DFT results

With HSE06 + spin-orbit coupling, we obtain for ordered BeGe0.5Si0.5As2 [I-4] a σaa/τ at zero doping and T = 600 K of 4.5e-05 ×10¹⁸ per Ω m s, a σaa/τ at zero doping and T = 900 K of 0.0038 ×10¹⁸ per Ω m s, a conductivity-to-relaxation-time ratio (undoped, c direction, 600 K) of 3.6e-05 ×10¹⁸ per Ω m s and a conductivity-to-relaxation-time ratio (undoped, c direction, 900 K) of 0.0031 ×10¹⁸ per Ω m s. Calculations on BaAg2GeSeS3 [P1] with HSE06 + spin-orbit coupling yield a largest principal value of the undoped σ/τ tensor at 900 K of 0.00054 ×10¹⁸ per Ω m s, an undoped σ/τ along the second-best conducting axis at 900 K of 0.00044 ×10¹⁸ per Ω m s and a σ3/τ (undoped, 900 K) of 0.00031 ×10¹⁸ per Ω m s. Calculations on proustite silver thioarsenite with HSE06 + spin-orbit coupling yield a 900 K conductivity-to-relaxation-time ratio (undoped) of 5.2e-05 ×10¹⁸ per Ω m s. Calculations on SrYAgTe2S [Cmcm] with HSE06 + spin-orbit coupling yield a σaa/τ at zero doping and T = 900 K of 0.0015 ×10¹⁸ per Ω m s, an undoped conductivity σ along lattice vector b divided by scattering time τ at 900 K of 0.00089 ×10¹⁸ per Ω m s and a conductivity-to-relaxation-time ratio (undoped, c direction, 900 K) of 0.00029 ×10¹⁸ per Ω m s.